Calculated properties

* tetragonal NdRuSi3 in I4mm: r²SCAN E_f -0.71 eV per atom
* tetragonal Cs2YbCl4 in I4/mmm: r²SCAN+rVV10 E_f -2.53 eV per atom
* cubic ThHf2W2Al18 in Fd-3m: r²SCAN E_f -0.26 eV per atom
* triclinic Rb3MnO3 in P-1: r²SCAN E_f -1.66 eV per atom
* Ba2YTaO6 in Fm-3m: r²SCAN+rVV10 E_f -3.54 eV per atom
* monoclinic Sn2HfSiO8 in C2: GGA-PBEsol (remark: doubtful: it includes the strain energy of another functional's geometry) E_f -2.12 eV per atom
* orthorhombic V3Cr2IrSi2 in Pmm2, spin-restricted: r²SCAN E_f -0.45 eV per atom
* monoclinic CaIBr (calcium bromide iodide) in P21/c: r²SCAN+rVV10 E_f -2.04 eV per atom
* rhombohedral NaAu (sodium auride) in R-3m: GGA-PBEsol E_f -0.27 eV per atom
* hexagonal TaHf2N3 in P-6m2: PET-MAD-S 1.6 (machine-learned potential) E_f -1.51 eV per atom
* orthorhombic RbGd2Cl7 in Cmmm: r²SCAN E_f -2.54 eV per atom
* tetragonal Ti5Se4 in I4/m: r²SCAN E_f -1.18 eV per atom
* Na3AsS4 in I-43m: r²SCAN E_f -0.92 eV per atom
* rhombohedral HgMnO3: r²SCAN+U E_f -1.16 eV per atom
* cubic Cr6Ni16Si7 in Fm-3m: r²SCAN E_f -0.42 eV per atom
* orthorhombic Lu2TeO6 (lutetium tellurate) in Pnnm: HSE E_f -2.56 eV per atom